DFT results

crystal, space group, system, functional, result
rhombohedral SnP2S6, "R3, no. 146", -, optB88-vdW, formation energy per atom -0.30 eV/atom
monoclinic Mg11RuW12O48, "P2, no. 3", -, r2SCANh, volume per atom 11.0 A^3/atom
NbSeCl3, P2/c, "O on Cl's site, site 4g at 0.25 0.05 0.8", r2SCAN+rVV10 with HSE06 band edges, ZPL (h⁺ capture at q = -1) 1.16 eV
monoclinic Y5Se5S2, "C2/m, no. 12", -, r2SCAN+rVV10, DOS at the Fermi level 0.13 per eV per atom